Calculated properties

Ga₃IrCa₂ (P6₃/mmc, hexagonal)
functional: DFT (r2SCAN)
real part of the dielectric constant at a wavelength of 633 nm: 6.4
imaginary dielectric function ε2(633 nm): 20

SnRh₆Tc (P4/mmm, tetragonal)
functional: DFT (r2SCAN)
real part of the dielectric constant at a wavelength of 633 nm: -22
imaginary dielectric function ε2(633 nm): 46

Zn₃Au₄CuSr₂ (P4̄m2, tetragonal)
functional: DFT (r2SCAN)
real part of the dielectric constant at a wavelength of 633 nm: -13
imaginary dielectric function ε2(633 nm): 14

Ca5Pd4Pt (P4/mmm)
functional: DFT (r2SCAN)
real part of the dielectric constant at a wavelength of 633 nm: -13
imaginary dielectric function ε2(633 nm): 8.8

GaZnPr (P6₃/mmc, hexagonal)
functional: DFT (r2SCAN)
real part of the dielectric constant at a wavelength of 633 nm: -0.07
imaginary dielectric function ε2(633 nm): 13

Al₂Ga₄Ca (Cmcm, orthorhombic)
functional: DFT (r2SCAN)
real part of the dielectric constant at a wavelength of 633 nm: 7.8
imaginary dielectric function ε2(633 nm): 40

CoMnCaSi₂ (I4̄m2, tetragonal)
functional: DFT (r2SCAN)
real part of the dielectric constant at a wavelength of 633 nm: 5.3
imaginary dielectric function ε2(633 nm): 16

Hg₂Th (P6₃/mmc, hexagonal)
functional: DFT (r2SCAN)
real part of the dielectric constant at a wavelength of 633 nm: -6.3
imaginary dielectric function ε2(633 nm): 31

SmCeN₂ (R3̄m, rhombohedral)
functional: DFT (r2SCAN)
real part of the dielectric constant at a wavelength of 633 nm: 5.2
imaginary dielectric function ε2(633 nm): 8.4

Rh₆LaSb₄ (P6̄m2, hexagonal)
functional: DFT (r2SCAN)
real part of the dielectric constant at a wavelength of 633 nm: 6.8
imaginary dielectric function ε2(633 nm): 22

Ba2Pd3Ga5 (Ibam)
functional: DFT (r2SCAN)
real part of the dielectric constant at a wavelength of 633 nm: -8.2
imaginary dielectric function ε2(633 nm): 13

AlCa₄Ge₃ (Pmm2, orthorhombic)
functional: DFT (r2SCAN)
real part of the dielectric constant at a wavelength of 633 nm: 7.4
imaginary dielectric function ε2(633 nm): 12

IrNb₂Si₂ (P4/mbm, tetragonal)
functional: DFT (r2SCAN)
real part of the dielectric constant at a wavelength of 633 nm: 13
imaginary dielectric function ε2(633 nm): 21

Ta₂Tl₂O₇ (Fd3̄m, cubic)
functional: DFT (r2SCAN)
real part of the dielectric constant at a wavelength of 633 nm: 3.9
imaginary dielectric function ε2(633 nm): 0.09

NiMgSi (Pnma, orthorhombic)
functional: DFT (r2SCAN)
real part of the dielectric constant at a wavelength of 633 nm: -6.1
imaginary dielectric function ε2(633 nm): 14

Ni₂KS₂ (I4/mmm, tetragonal)
functional: DFT (r2SCAN)
real part of the dielectric constant at a wavelength of 633 nm: 4.1
imaginary dielectric function ε2(633 nm): 5.3

InCdLa₂ (Fm3̄m, cubic)
functional: DFT (r2SCAN)
real part of the dielectric constant at a wavelength of 633 nm: -1.9
imaginary dielectric function ε2(633 nm): 21

Ni₉Cr₂V (P4/mmm, tetragonal)
functional: DFT (r2SCAN)
real part of the dielectric constant at a wavelength of 633 nm: -5.8
imaginary dielectric function ε2(633 nm): 40

CuHoSb₂ (P4/nmm, tetragonal)
functional: DFT (r2SCAN)
real part of the dielectric constant at a wavelength of 633 nm: 5.2
imaginary dielectric function ε2(633 nm): 17

Au₆CuMg (P4/mmm, tetragonal)
functional: DFT (r2SCAN)
real part of the dielectric constant at a wavelength of 633 nm: -12
imaginary dielectric function ε2(633 nm): 3.8

In₄RhMg (I4/mcm, tetragonal)
functional: DFT (r2SCAN)
real part of the dielectric constant at a wavelength of 633 nm: -2.0
imaginary dielectric function ε2(633 nm): 21

Ga₂Cu₄Y₂La (C2/m, monoclinic)
functional: DFT (r2SCAN)
real part of the dielectric constant at a wavelength of 633 nm: -11
imaginary dielectric function ε2(633 nm): 14

MnRu4Al3 (Pmmm)
functional: DFT (r2SCAN)
real part of the dielectric constant at a wavelength of 633 nm: -2.2
imaginary dielectric function ε2(633 nm): 13

PtSc₂As (Amm2, orthorhombic)
functional: DFT (r2SCAN)
real part of the dielectric constant at a wavelength of 633 nm: 14
imaginary dielectric function ε2(633 nm): 16